Computed values

| Crystal | Space group | Case | Method | Remark | Result | experiment |
|---|---|---|---|---|---|---|
| tantalum nitride (Ta4N) | R-3m, rhombohedral | - | r²SCAN | - | mass per unit volume 15.84 g/cm3; formation energy ΔE_cp relative to the most competing phases 289 meV/atom; cohesive energy 7.66 eV atom⁻¹; density of states at the Fermi energy 0.94 per eV per atom | - |
| NaAgF2 | R-3m | - | r²SCAN | - | mass per unit volume 5.29 g/cm3; formation energy ΔE_cp relative to the most competing phases 9 meV/atom; cohesive energy 3.47 eV atom⁻¹ | - |
| tantalum tungsten rhenium boride (Ta4WReB4) | P4/m, tetragonal | - | r²SCAN | - | mass per unit volume 15.70 g/cm3; cohesive energy 7.96 eV atom⁻¹; density of states at the Fermi energy 0.329 per eV per atom | - |
| CuMnTeO6 | P42nm | - | r²SCAN | - | mass per unit volume 6.11 g/cm3; formation energy ΔE_cp relative to the most competing phases 4 meV/atom; cohesive energy 4.22 eV atom⁻¹ | - |
| intermetallic ZrTi2 | P6/mmm, hexagonal | - | r²SCAN | - | mass per unit volume 5.27 g/cm3; formation energy ΔE_cp relative to the most competing phases 33 meV/atom; cohesive energy 4.99 eV atom⁻¹; density of states at the Fermi energy 0.80 per eV per atom | - |
| trizirconium tetranitride (Zr3N4) | C2/m, monoclinic | spin-unpolarized | r²SCAN | - | mass per unit volume 5.34 g/cm3; cohesive energy 6.78 eV atom⁻¹ | Zr3N4 (phase not stated): density 5.9 g/cm³ |
| In2Si4O9 | P6_3/m, hexagonal | - | r²SCAN | - | mass per unit volume 4.34 g/cm3; formation energy ΔE_cp relative to the most competing phases 141 meV/atom; cohesive energy 5.73 eV atom⁻¹ | - |
| Sn2Zn2As3P | P-3m1, trigonal | - | r²SCAN+rVV10 | - | mass per unit volume 5.84 g/cm3; formation energy ΔE_cp relative to the most competing phases 221 meV/atom; cohesive energy 2.91 eV atom⁻¹; density of states at the Fermi energy 0.40 per eV per atom | - |
| a-As29Se15Te56 | - | - | r²SCAN+rVV10 | a learned potential made the glass | dens. 5.28 g/cm3 | - |
| intermetallic TiW31 | Fm-3m, cubic | - | r²SCAN | - | mass per unit volume 18.78 g/cm3; formation energy ΔE_cp relative to the most competing phases -3 meV/atom; cohesive energy 7.89 eV atom⁻¹; density of states at the Fermi energy 0.33 per eV per atom | - |
| terbium copper chromium telluride (Tb2Cu3Cr3Te6) | P-3m1, trigonal | - | r²SCAN | - | mass per unit volume 7.06 g/cm3; formation energy ΔE_cp relative to the most competing phases 440 meV/atom; density of states at the Fermi energy 0.46 per eV per atom | - |
| MnPd8 | P-1 | - | r²SCAN | - | mass per unit volume 11.20 g/cm3; formation energy ΔE_cp relative to the most competing phases 17 meV/atom; cohesive energy 4.17 eV atom⁻¹; density of states at the Fermi energy 1.10 per eV per atom | - |
| a-Al0.73Si0.27OxNy (N/(N+O) = 0.26) | - | - | r²SCAN+rVV10 | a learned potential made the glass | mass density ρ_m 3.039 g/cm3; elastic modulus 171.431 GPa; mean cation coordination number 4.302; average bond length 1.792 angstrom; energy of formation -2.606 eV atom⁻¹ | - |
| a-Zn0.46In0.32Ga0.22O1.27 | - | - | r²SCAN+rVV10 | a learned potential made the glass | dens. 5.96 g/cm3 | - |
| ZrZnGe2 | P4/mmm | - | r²SCAN | - | mass per unit volume 7.25 g/cm3; formation energy ΔE_cp relative to the most competing phases 189 meV/atom; cohesive energy 4.01 eV atom⁻¹; density of states at the Fermi energy 0.44 per eV per atom | - |
| intermetallic CrFePt6 | P4/mmm, tetragonal | 1/1 SL | GGA-PBEsol | - | mass per unit volume 18.44 g/cm3; avg. NN distance r_NN 2.727 angstrom; lattice parameter a 5.458 angstrom; cell parameter along the c axis 3.864 angstrom; mean nearest-neighbour (NN) distance of chromium for a coordination number of 12 2.731 angstrom; mean nearest-neighbour (NN) distance of iron for a coordination number of 12 2.729 angstrom | - |
| Mg5SiP2 | P2_1/c, monoclinic | - | r²SCAN+rVV10 | - | mass per unit volume 2.04 g/cm3; formation energy ΔE_cp relative to the most competing phases 36 meV/atom; cohesive energy 3.17 eV atom⁻¹ | - |
| copper aluminum oxide (Cu8Al2O7) | R-3m, rhombohedral | spin-unpolarized | r²SCAN | - | mass per unit volume 5.93 g/cm3; cohesive energy 4.68 eV atom⁻¹ | - |
| amorphous Zn79In12Ga9 oxide | - | - | r²SCAN+rVV10 | a learned potential made the glass | mass density ρ_m 5.709 g/cm3; elastic modulus 93.616 GPa; mean cation coordination number 4.294; average bond length 1.997 angstrom; energy of formation -1.619 eV atom⁻¹ | - |
| yttrium tantalum nitride (YTa2N4) | Cmcm, orthorhombic | - | r²SCAN | - | mass per unit volume 10.30 g/cm3; formation energy ΔE_cp relative to the most competing phases -86 meV/atom; cohesive energy 7.17 eV atom⁻¹; density of states at the Fermi energy 0.16 per eV per atom | - |
| manganese titanium nitride (Mn2Ti3N5) | P4/mmm, tetragonal | - | r²SCAN | - | mass per unit volume 4.31 g/cm3; formation energy ΔE_cp relative to the most competing phases 304 meV/atom; cohesive energy 5.55 eV atom⁻¹; density of states at the Fermi energy 0.30 per eV per atom | - |
| Zn2BiSbN4 | Pmn21 | - | HSE | - | mass per unit volume 7.375 g/cm3; avg. NN distance r_NN 2.041 angstrom; lattice parameter a 7.384 angstrom; b 5.735 angstrom; cell parameter along the c axis 5.503 angstrom; mean nearest-neighbour (NN) distance of zinc for a coordination number of 4 2.089 angstrom | - |
| LaPtZn | P-6m2 | - | r²SCAN | - | mass per unit volume 9.834 g/cm3; avg. NN distance r_NN 2.782 angstrom; lattice parameter a 4.425 angstrom; cell parameter along the c axis 3.976 angstrom; Pt-site bond length averaged over the 3 nearest neighbours 2.555 angstrom | - |
| a-Si0.69Ca0.31OxNy (N/(N+O) = 0.5) | - | - | r²SCAN+rVV10 | a learned potential made the glass | dens. 2.85 g/cm3 | - |
| intermetallic Co2InAg3Al4 | Amm2, orthorhombic | - | r²SCAN | - | mass per unit volume 7.324 g/cm3; avg. NN distance r_NN 2.598 angstrom; lattice parameter a 4.082 angstrom; b 4.080 angstrom; cell parameter along the c axis 18.09 angstrom; Al-site bond length averaged over the 13 nearest neighbours 2.740 angstrom | - |
| a-Si0.63Ba0.37OxNy (N/(N+O) = 0.51) | - | - | r²SCAN+rVV10 | a learned potential made the glass | dens. 4.09 g/cm3 | - |
| La2MgZrO6 | R-3 | - | r²SCAN | - | mass per unit volume 6.16 g/cm3 | - |
| a-Ti0.5Bi0.45Ge0.05O1.775 | - | - | r²SCAN+rVV10 | a learned potential made the glass | dens. 6.52 g/cm3 | - |
| W3TaTi22Sc7N33 | Cm, monoclinic | - | r²SCAN | - | mass per unit volume 6.49 g/cm3; cohesive energy 6.67 eV atom⁻¹; density of states at the Fermi energy 0.29 per eV per atom | - |
| a-La0.4Hf0.38Ta0.22O1.91 | - | - | r²SCAN+rVV10 | a learned potential made the glass | mass density ρ_m 7.954 g/cm3; elastic modulus 106 GPa; mean cation coordination number 6.68; average bond length 2.261 angstrom; energy of formation -3.63 eV atom⁻¹ | - |
| a-Al0.68Mg0.32O1.34 | - | - | r²SCAN+rVV10 | a learned potential made the glass | mass density ρ_m 3.058 g/cm3; elastic modulus 146.568 GPa; mean cation coordination number 4.599; average bond length 1.878 angstrom; energy of formation -3.138 eV atom⁻¹ | - |
| orthorhombic indium(II) sulfide | - | - | r²SCAN+rVV10 | - | mass per unit volume 5.14 g/cm3; formation energy ΔE_cp relative to the most competing phases -35 meV/atom; cohesive energy 3.55 eV atom⁻¹ | density 5.18 g/cm³ |